Calculated properties

With SevenNet-0 (machine-learned potential), we obtain for HfZr2SiO8 in P-4m2 a unit-cell volume (12 atoms) of 130.7 Å³.
With r²SCAN, we obtain for MnFe2Co in Fm-3m a volume of the unit cell of 193.1 Å³ and a number of formula units Z of 4.
Calculations on Nb3SnS8 in Cm with rev-vdW-DF2 yield a conventional cell volume (Z = 2) of 480.5 Å³.
Calculations on BaMgO₂ in P4/nmm, No. 129 with rigid-ion Morse (force field) yield a unit cell volume of 121.7 Å³ and a number of atoms in the cell of 8.
With r²SCAN, we obtain for HfZrAsP in R3m a unit cell volume (hexagonal axes) of 229.4 Å³ and a number of atoms in the cell of 12.
With r²SCAN, we obtain for Fe₂Ni₅Si in P4/mmm, No. 123 a unit-cell volume of 86.72 Å³ and a number of atoms in the cell of 8.
Calculations on PbSn₂O₆ in P321, No. 150 with r²SCAN yield a conventional cell volume of 339.4 Å³ and a number of atoms in the cell of 27.
With r²SCAN, we obtain for BaEu₆H₂Si₃B₆O₂₆ in P6mm, No. 183 a unit cell volume (44 atoms) of 478.3 Å³.
Calculations on gallium phosphide with PET-OMAD-S (machine-learned potential) yield a volume of the conventional unit cell of 160.8 Å³ and a number of formula units Z of 4.
With r2SCAN+rVV10, we obtain for thorium nitride bromide in P4/nmm, No. 129 a unit cell volume of 127.1 Å³ and a number of formula units Z of 2.
With GGA-PBEsol, we obtain for Fr₃RbNa₂BiAs in P3m1, No. 156 a unit cell volume (8 atoms) of 350.8 Å³.
With r2SCAN+D3(BJ)-ATM, we obtain for magnesium germanium nitride in I4̄2d, No. 122 a conventional cell volume of 186.3 Å³ and a number of formula units Z of 4.
Calculations on Zn₃GaN₃ in R3m, No. 160 with r²SCAN yield a cell volume V (hexagonal axes) of 243.2 Å³ and a number of formula units Z of 3.
With r²SCAN, we obtain for CaSr3S4 in P4/mmm a unit-cell volume (8 atoms) of 212.9 Å³.
With r²SCAN, we obtain for NbAu₄Ag in P4/mmm, No. 123 a unit cell volume of 104.9 Å³ and a number of formula units Z of 1.
Calculations on C₁₀H₁₀Cl₂CoN₂O₂ in C2/c, No. 15 with r2SCAN+rVV10 yield a unit cell volume of 1162 Å³ and a number of formula units Z of 4.
Calculations on Sr2PdBi3 in Pmm2 with r2SCAN+rVV10 yield a conventional cell volume (6 atoms) of 195.0 Å³ and a volume per atom of 32.50 Å³.
Calculations on BaWSe₃ in Pm3̄m, No. 221 with GGA-PBEsol yield a volume of the unit cell (5 atoms) of 123.4 Å³.
With GGA-PBEsol, we obtain for rutile hafnia a unit-cell volume (Z = 2) of 74.41 Å³ and a volume per atom of 12.40 Å³.
Calculations on Cu₂ZnO₃ in Pmmn, No. 59 with r²SCAN yield a unit cell volume of 122.9 Å³, a number of atoms in the cell of 12 and a volume per atom of 10.24 Å³.
With HSE, we obtain for Pt₆In₈Si in R3̄, No. 148 a unit cell volume (hexagonal axes) of 874.4 Å³ and a number of formula units Z of 3.
Calculations on AcPbGe in Cmcm, No. 63 with r²SCAN yield a volume of the conventional unit cell of 372.7 Å³ and a number of atoms in the cell of 12.
Calculations on CrMoC2 in P4/mmm with GGA-PBE yield a unit cell volume of 38.95 Å³ and a number of formula units Z of 1.
With HSE, we obtain for MgCu2SiTe3S in Pc a cell volume V of 407.1 Å³ and a number of formula units Z of 2.
With r²SCAN, we obtain for LaNiO₃ in R3̄c, No. 167 a cell volume V (hexagonal axes) of 333.8 Å³ and a number of formula units Z of 6.
Calculations on molybdenum tribromide in Pmmn, No. 59 with GGA-PBEsol yield a volume of the conventional unit cell (Z = 4) of 477.0 Å³.
Calculations on Fe₂CoPd in P6̄m2, No. 187 with GGA-PBEsol yield a unit cell volume (Z = 1) of 48.48 Å³.
Calculations on orthorhombic lanthanum scandate with GGA-PBEsol yield a conventional cell volume (20 atoms) of 262.1 Å³ and a volume per atom of 13.11 Å³.
Calculations on orthorhombic strontium stannate in Pnma, No. 62 with rigid-ion Morse (force field) yield a cell volume of 267.1 Å³ and a number of formula units Z of 4.
With rSCAN, we obtain for LaZn in Pm3̄m, No. 221 a volume of the unit cell of 52.80 Å³ and a number of formula units Z of 1.
Calculations on RhPdO₂ in R3̄m, No. 166 with r²SCAN yield a unit cell volume (hexagonal axes, Z = 3) of 144.4 Å³.
With PBE+D3(BJ), we obtain for InVP2I2 in P-6m2 a unit cell volume of 150.9 Å³, a number of formula units Z of 1 and a volume per atom of 25.14 Å³.